First-principles data

Q: What does r2SCAN shifted to the HSE06 gap give for NaGaGeO4 in I-4?
A: The direct-transition absorption onset at α = 1 × 10⁴ cm⁻¹ is 5.36 eV, the calculated excess of the optical onset over the energy gap is 0.13 eV, the direct-transition absorption onset at α = 10 × 10⁴ cm⁻¹ is 5.86 eV, the direct-transition absorption coefficient α(589 nm) is 0.00 per μm and the theoretical maximum power conversion efficiency of a 0.5 μm thick solar cell from direct absorption is 0.0 %.

Task: estimate the r2SCAN meta-GGA result for tetragonal ordered Mg<sub>0.5</sub>Hg<sub>0.5</sub>SiP<sub>2</sub> in I-4, #82.
Answer: average phonon frequency of the Mg atoms 250 1/cm, average phonon frequency of the Hg atoms 63 1/cm, average phonon frequency of the Si atoms 350 1/cm and average phonon frequency of the P atoms 299 1/cm